Computed values

- MoRu4Ge3 [I4/mmm]: GGA-PBEsol conventional cell volume (16 atoms) 221.2 Å³
- alpha-Ga<sub>2</sub>O<sub>3</sub>: r²SCAN cell volume (hexagonal axes, Z = 6) 291.5 Å³, volume per atom 9.716 Å³
- W<sub>3</sub>Ti<sub>2</sub>O<sub>13</sub> [#20]: r²SCAN+U unit cell volume 935.3 Å³, number of atoms in the cell 72, volume per atom 12.99 Å³
- YBa<sub>2</sub>F<sub>7</sub> [#4]: r²SCAN volume of the conventional unit cell 346.8 Å³, number of atoms in the cell 20